Calculated properties

1. orthorhombic K2TiO4 (C222_1): HSE06 conventional cell volume 414.7 Å³, number of formula units Z 4
2. orthorhombic WO2F2 (Pmc2_1): vdW-DF2 volume of the conventional unit cell (Z = 2) 204.7 Å³
3. trigonal Co2CuNaO4 (P-3m1): r2SCAN conventional cell volume 76.32 Å³, number of atoms in the cell 8
4. tetragonal Cd5S4Se (I4/mmm): PET-OMat-S (machine-learned potential) volume of the conventional unit cell 429.0 Å³, number of atoms in the cell 20, volume per atom 21.45 Å³
5. tetragonal Al2Ir6La2CsAs4 (I4/mmm): r2SCAN unit-cell volume (Z = 2) 615.6 Å³
6. orthorhombic GaRu6V5 (Cmmm): r2SCAN volume of the conventional unit cell (Z = 2) 321.1 Å³
7. RaAcPt2 (I41/amd): r2SCAN cell volume (Z = 4) 513.6 Å³
8. monoclinic ZrHf4Se10 (C2/m): rVV10 unit-cell volume 774.6 Å³, number of atoms in the cell 30
9. orthorhombic AgRu (Pmma): r²SCAN+rVV10 unit-cell volume 61.69 Å³, number of formula units Z 2
10. trigonal Zr3Si3N8 (P31c): r2SCAN unit-cell volume 378.5 Å³, number of atoms in the cell 28
11. hexagonal CoTi3Hf3Sb2 (P-62m): r²SCAN+rVV10 unit cell volume 169.3 Å³, number of formula units Z 1
12. tetragonal GaZn3Ca (I4mm): r2SCAN conventional cell volume 186.5 Å³, number of formula units Z 2